crystal; symmetry; theory; result; experiment
K₄Sn₃Se₈; Ccce; r2SCAN+rVV10; "energy above the hull (EAH) 0.0 meV per atom; cohesive energy 3.32 eV/atom; crystallographic density Dx 4.10 g/cm^3; heat of formation with spin-orbit effects included -0.939 eV/atom"; K4Sn3Se8 (orthorhombic): density = 4.08 g/cm³ (X-ray density)
C₃H₄KN₇O; P2₁; HSE06; theoretical VBM–CBM gap 5.26 eV; -
LiAgCu2Br4; I-42m; r2SCAN+rVV10; mean atomic volume 24.3 Å3/atom; -
I4/mcm Ta5Si3(110) on P41212 TeO2(110); -; r2SCAN+rVV10; "shortest nearest-neighbor distance across the interface 1.76 Å; interface dipole potential -0.23 eV"; -
Sc₂Co₃Zn; R-3m; r2SCAN; "ε1 at 633 nm -2.6; dielectric loss factor ε″ at 633 nm wavelength 20"; -
Tb₂Tl; Pmmn; r2SCAN; net spin magnetic moment with spin-orbit coupling, excluding 4f moments 0.91 μB per formula unit; -
monoclinic Cu2GeS3; Cc; HSE06 + spin-orbit coupling; "S (undoped, highest-σ direction, 600 K) -149 μV/K; S (undoped, highest-σ direction, 900 K) -83 μV/K; intrinsic thermopower along the second most conductive direction at 600 K -772 μV/K; intrinsic thermopower along the second most conductive direction at 900 K -381 μV/K; intrinsic Seebeck coefficient along the least conductive principal axis at 600 K -692 μV/K; intrinsic Seebeck coefficient along the least conductive principal axis at 900 K -331 μV/K"; -
P42/nmc ZrO2(001) on Fd-3m C(100); -; r2SCAN+rVV10 with HSE06 band edges; "valence band offset (ZrO₂ relative to C) -3.83 eV; conduction band offset (ZrO₂ relative to C) -3.44 eV"; -